Simulation summary

Formula; Space group; Functional; Result
O2PtRh; R-3m; r²SCAN; "interband imaginary permittivity ε″ at 0.5 eV 2.5; interband imaginary permittivity ε″ at 0.75 eV 7.2; interband imaginary permittivity ε″ at 1 eV 6.7; interband imaginary permittivity ε″ at 1.25 eV 6.3; interband imaginary permittivity ε″ at 1.5 eV 5.8; interband imaginary permittivity ε″ at 2 eV 16"
La6NOSn2; Fm-3m; r²SCAN+rVV10; "interband imaginary permittivity ε″ at 0.5 eV 27; interband imaginary permittivity ε″ at 0.75 eV 21; interband imaginary permittivity ε″ at 1 eV 13; interband imaginary permittivity ε″ at 1.25 eV 20; interband imaginary permittivity ε″ at 1.5 eV 12; interband imaginary permittivity ε″ at 2 eV 14"
BNiTa4; P4/mcc; r²SCAN; "interband imaginary permittivity ε″ at 3 eV 19; interband imaginary permittivity ε″ at 5 eV 12"
P3Sn4; R-3m; r²SCAN; "interband imaginary permittivity ε″ at 3 eV 19; interband imaginary permittivity ε″ at 5 eV 6.3"
NbNi2Pd3; Cmmm; r²SCAN; "interband imaginary permittivity ε″ at 0.5 eV 60; interband imaginary permittivity ε″ at 0.75 eV 38; interband imaginary permittivity ε″ at 1 eV 53; interband imaginary permittivity ε″ at 1.25 eV 47; interband imaginary permittivity ε″ at 1.5 eV 42; interband imaginary permittivity ε″ at 2 eV 32"
Ag7Ba2Mg; P-4m2; r²SCAN; "interband imaginary permittivity ε″ at 3 eV 3.4; interband imaginary permittivity ε″ at 5 eV 4.1"
LaYMgZn; P4mm; r²SCAN; "interband imaginary permittivity ε″ at 0.5 eV 70; interband imaginary permittivity ε″ at 0.75 eV 45; interband imaginary permittivity ε″ at 1 eV 37; interband imaginary permittivity ε″ at 1.25 eV 32; interband imaginary permittivity ε″ at 1.5 eV 26; interband imaginary permittivity ε″ at 2 eV 18"
Co5CrP; P4/mmm; r²SCAN; "interband imaginary permittivity ε″ at 3 eV 17; interband imaginary permittivity ε″ at 5 eV 6.5"